formula, space group, functional, result
KNbSe3, R3m, DFT (PBEsol), cell volume (hexagonal axes) 407.2 Å³; number of atoms in the cell 15
LuO3Sc, #12, DFT (PBEsol), cell volume (20 atoms) 239.9 Å³
EuRe2Al4, I4/mmm, r2SCAN meta-GGA, cell volume (14 atoms) 233.7 Å³
ordered Sb2Se1.5Te1.5, #12, PBE+D3(BJ), cell volume 577.3 Å³; number of atoms in the cell 20
VTiNbO6, Cm, DFT (PBE), cell volume (18 atoms) 211.0 Å³
InNi2Sn3, #224, PET-OMat-S (machine-learned potential), cell volume (Z = 2) 245.0 Å³
InLi3Se2, #67, revPBE+D3(BJ), cell volume (24 atoms) 710.4 Å³
rocksalt cesium hydride, #225, r²SCAN+D3(BJ), cell volume (8 atoms) 252.5 Å³
TiIrGe, Pnma, MACE-MPA-0 (machine-learned potential), cell volume 186.0 Å³; number of atoms in the cell 12
In (indium), #139, r²SCANh, cell volume 52.16 Å³; number of atoms in the cell 2
CoAsS (cobalt sulfarsenide), #198, DFT (PBEsol), cell volume 166.0 Å³; number of atoms in the cell 12; volume per atom 13.84 Å³
Mn5O12Zn3, #1, DFT (PBE), cell volume (Z = 1) 200.4 Å³; volume per atom 10.02 Å³
Al4Se3Sr2Te5, #1, DFT (PBEsol), cell volume 416.4 Å³; number of formula units Z 1
Nb6PdGa, P-3, MACE-MPA-0 (machine-learned potential), cell volume 419.9 Å³; number of formula units Z 3
CuHfPd2, #59, BEEF-vdW, cell volume (8 atoms) 127.4 Å³; volume per atom 15.93 Å³
NaLiS, P4/nmm, DFT (PBEsol), cell volume 103.4 Å³; number of formula units Z 2; volume per atom 17.23 Å³
Cl6CsLiNp, #163, r²SCAN+U, cell volume (Z = 2) 621.4 Å³; volume per atom 34.52 Å³
Br8CeH2Tl, #2, r²SCAN+rVV10, cell volume 368.9 Å³; number of atoms in the cell 12; volume per atom 30.74 Å³
Ba2CaNbS6, #12, r2SCAN meta-GGA, cell volume 517.4 Å³; number of atoms in the cell 20
Li2Cr2O7, C2/c, r2SCAN meta-GGA, cell volume 568.9 Å³; number of atoms in the cell 44; volume per atom 12.93 Å³
GaIn8Sn6, #148, DFT (PBEsol), cell volume (hexagonal axes) 1171 Å³; number of atoms in the cell 45
BCTiW, #160, RPBE, cell volume (hexagonal axes) 130.5 Å³; number of atoms in the cell 12
BaBiNa, #186, DFT (PBE), cell volume (Z = 2) 223.4 Å³
KMgBi, P4/nmm, DFT (PBEsol), cell volume (6 atoms) 198.0 Å³